{"compound": "Nb4Si", "space_group": "P21/m, monoclinic", "method": "r²SCAN", "conventional cell volume [Å³]": 688.8, "number of formula units Z": 8, "volume per atom [Å³]": 17.22}
{"compound": "PrScO3", "space_group": "Pnma, orthorhombic", "method": "r²SCAN", "conventional cell volume [Å³]": 262.4, "number of atoms in the cell": 20}
{"compound": "In3AlAs4", "space_group": "Amm2, orthorhombic", "method": "MACE-MPA-0+D3(BJ) (machine-learned potential)", "conventional cell volume [Å³]": 432.8, "number of atoms in the cell": 16}
{"compound": "LaZrPd2Sb2", "space_group": "P-3m1", "method": "r2SCAN+SOC", "conventional cell volume (6 atoms) [Å³]": 136.0}
{"compound": "SiO2", "space_group": "I41/amd, tetragonal", "method": "CHGNet 0.3.0 (machine-learned potential)", "conventional cell volume [Å³]": 104.2, "number of atoms in the cell": 12, "volume per atom [Å³]": 8.680}
{"compound": "W2Ru7Co", "space_group": "P3m1, trigonal", "method": "GGA-PBEsol", "conventional cell volume (Z = 1) [Å³]": 135.4}
{"compound": "CaMgTl2Br3Cl3", "space_group": "P1, triclinic", "method": "MACE-MPA-0 (machine-learned potential)", "remark": "doubtful: the cells may differ in a second way, such as a distortion that only some of them made, so their differences needn't come from the stated change", "conventional cell volume (10 atoms) [Å³]": 304.3}
{"compound": "Fe6SnGe", "space_group": "P4/mmm", "method": "GAM", "conventional cell volume [Å³]": 107.3, "number of formula units Z": 1}
{"compound": "Mg6Se5Te", "space_group": "P3m1, trigonal", "method": "r²SCAN", "conventional cell volume (12 atoms) [Å³]": 329.5}
{"compound": "LuScO3", "space_group": "R3m, rhombohedral", "method": "GGA-PBEsol", "conventional cell volume (hexagonal axes, Z = 3) [Å³]": 191.8}
{"compound": "LaAc", "space_group": "P4/mmm", "method": "PET-OMat-S (machine-learned potential)", "conventional cell volume (2 atoms) [Å³]": 81.88, "volume per atom [Å³]": 40.94}
{"compound": "Pd3B2", "space_group": "Pbcn", "method": "r²SCAN", "conventional cell volume [Å³]": 238.8, "number of atoms in the cell": 20}